First-principles data

Calculations on NaSO2 [P2/c] with r2SCAN yield a wavenumber ν̃ of the most intense IR line of 1041 cm⁻¹, a band strength A of the most intense IR absorption of 628 km/mol, an IR intensity summed over all modes of 1465 km/mol and a highest polar LO phonon frequency of 1134 cm⁻¹.
Calculations on O4WZn2 [C2/c] with r²SCAN+U yield a wavenumber ν̃ of the most intense IR line of 607 cm⁻¹, a band strength A of the most intense IR absorption of 2057 km/mol, an IR intensity summed over all modes of 6985 km/mol and a highest polar LO phonon frequency of 878 cm⁻¹.
With r²SCAN+U and HSE06, we obtain for elpasolite CrF6K2Na a wavenumber ν̃ of the most intense IR line of 543 cm⁻¹, a band strength A of the most intense IR absorption of 1266 km/mol, an IR intensity summed over all modes of 1964 km/mol and a highest polar LO phonon frequency of 615 cm⁻¹.
With r2SCAN, we obtain for Ca2Ge7O16 [P-4b2] a wavenumber ν̃ of the most intense IR line of 719 cm⁻¹, a band strength A of the most intense IR absorption of 2516 km/mol, an IR intensity summed over all modes of 16707 km/mol and a highest polar LO phonon frequency of 883 cm⁻¹.
With r2SCAN, we obtain for MoNa2O6Se [P213] a wavenumber ν̃ of the most intense IR line of 689 cm⁻¹, a band strength A of the most intense IR absorption of 2227 km/mol, an IR intensity summed over all modes of 5643 km/mol and a highest polar LO phonon frequency of 925 cm⁻¹.
With r²SCAN+U and HSE06, we obtain for mozartite CaHMnO5Si a wavenumber ν̃ of the most intense IR line of 2477 cm⁻¹, a band strength A of the most intense IR absorption of 4139 km/mol, an IR intensity summed over all modes of 11343 km/mol and a highest polar LO phonon frequency of 2620 cm⁻¹.
With r2SCAN, we obtain for BP3N6 [P21/c] a wavenumber ν̃ of the most intense IR line of 1291 cm⁻¹, a band strength A of the most intense IR absorption of 1316 km/mol, an IR intensity summed over all modes of 14010 km/mol and a highest polar LO phonon frequency of 1403 cm⁻¹.
Calculations on azane [P213] with r²SCAN+rVV10 and r²SCAN yield a wavenumber ν̃ of the most intense IR line of 3504 cm⁻¹, a band strength A of the most intense IR absorption of 343 km/mol, an IR intensity summed over all modes of 1089 km/mol and a highest polar LO phonon frequency of 3519 cm⁻¹.
Calculations on Li10B14O25Cl2 [F23] with r2SCAN yield a wavenumber ν̃ of the most intense IR line of 941 cm⁻¹, a band strength A of the most intense IR absorption of 17636 km/mol, an IR intensity summed over all modes of 41737 km/mol and a highest polar LO phonon frequency of 1425 cm⁻¹.
With r2SCAN, we obtain for Ba3O9Sc4 [R-3] a wavenumber ν̃ of the most intense IR line of 288 cm⁻¹, a band strength A of the most intense IR absorption of 3666 km/mol, an IR intensity summed over all modes of 16261 km/mol and a highest polar LO phonon frequency of 724 cm⁻¹.
Calculations on RbS2Tm [R-3m] with r²SCAN+rVV10 and r²SCAN yield a wavenumber ν̃ of the most intense IR line of 182 cm⁻¹, a band strength A of the most intense IR absorption of 1046 km/mol, an IR intensity summed over all modes of 1318 km/mol and a highest polar LO phonon frequency of 301 cm⁻¹.
Calculations on Ba2IrO6Zn [Fm-3m] with r²SCAN and HSE06 yield a wavenumber ν̃ of the most intense IR line of 572 cm⁻¹, a band strength A of the most intense IR absorption of 4589 km/mol, an IR intensity summed over all modes of 10021 km/mol and a highest polar LO phonon frequency of 690 cm⁻¹.
With r²SCAN+rVV10 and r²SCAN, we obtain for Ba4Bi2O [I4mm] a wavenumber ν̃ of the most intense IR line of 201 cm⁻¹, a band strength A of the most intense IR absorption of 1524 km/mol, an IR intensity summed over all modes of 2839 km/mol and a highest polar LO phonon frequency of 244 cm⁻¹.
With r²SCAN+rVV10 and r²SCAN, we obtain for CuSbSe3Sr [P21/m] a wavenumber ν̃ of the most intense IR line of 109 cm⁻¹, a band strength A of the most intense IR absorption of 522 km/mol, an IR intensity summed over all modes of 2257 km/mol and a highest polar LO phonon frequency of 203 cm⁻¹.
With r²SCAN+U and HSE06, we obtain for YVF5 [C2/c] a wavenumber ν̃ of the most intense IR line of 487 cm⁻¹, a band strength A of the most intense IR absorption of 732 km/mol, an IR intensity summed over all modes of 2006 km/mol and a highest polar LO phonon frequency of 635 cm⁻¹.
Calculations on AlWO4 [P21/c] with r²SCAN+U and HSE06 yield a wavenumber ν̃ of the most intense IR line of 431 cm⁻¹, a band strength A of the most intense IR absorption of 1327 km/mol, an IR intensity summed over all modes of 8042 km/mol and a highest polar LO phonon frequency of 819 cm⁻¹.
Calculations on Ba2Lu2O5 [P4/mmm] with r2SCAN yield a wavenumber ν̃ of the most intense IR line of 232 cm⁻¹, a band strength A of the most intense IR absorption of 2498 km/mol, an IR intensity summed over all modes of 6776 km/mol and a highest polar LO phonon frequency of 767 cm⁻¹.
With r2SCAN, we obtain for LN-type zinc metatitanate a wavenumber ν̃ of the most intense IR line of 342 cm⁻¹, a band strength A of the most intense IR absorption of 2235 km/mol, an IR intensity summed over all modes of 7079 km/mol and a highest polar LO phonon frequency of 790 cm⁻¹.
With r²SCAN+rVV10 and r²SCAN, we obtain for hafnium(IV) sulfide [R-3m] a wavenumber ν̃ of the most intense IR line of 156 cm⁻¹, a band strength A of the most intense IR absorption of 1770 km/mol, an IR intensity summed over all modes of 1846 km/mol and a highest polar LO phonon frequency of 328 cm⁻¹.
Calculations on LiLa2RuO6 [P21/c] with r²SCAN and HSE06 yield a wavenumber ν̃ of the most intense IR line of 366 cm⁻¹, a band strength A of the most intense IR absorption of 945 km/mol, an IR intensity summed over all modes of 10344 km/mol and a highest polar LO phonon frequency of 689 cm⁻¹.
Calculations on lithium gadolinium tetraphosphate [C2/c] with r²SCAN and HSE06 yield a wavenumber ν̃ of the most intense IR line of 1032 cm⁻¹, a band strength A of the most intense IR absorption of 2820 km/mol, an IR intensity summed over all modes of 13557 km/mol and a highest polar LO phonon frequency of 1338 cm⁻¹.
Calculations on zinc metasilicate [Ibam] with r2SCAN yield a wavenumber ν̃ of the most intense IR line of 933 cm⁻¹, a band strength A of the most intense IR absorption of 880 km/mol, an IR intensity summed over all modes of 3456 km/mol and a highest polar LO phonon frequency of 1141 cm⁻¹.
With r2SCAN, we obtain for O9Pb3TiZr2 [Cm] a wavenumber ν̃ of the most intense IR line of 215 cm⁻¹, a band strength A of the most intense IR absorption of 2651 km/mol, an IR intensity summed over all modes of 21773 km/mol and a highest polar LO phonon frequency of 777 cm⁻¹.
Calculations on ytterbium oxide chloride [R-3m] with r²SCAN+rVV10 and HSE06 yield a wavenumber ν̃ of the most intense IR line of 396 cm⁻¹, a band strength A of the most intense IR absorption of 820 km/mol, an IR intensity summed over all modes of 1188 km/mol and a highest polar LO phonon frequency of 534 cm⁻¹.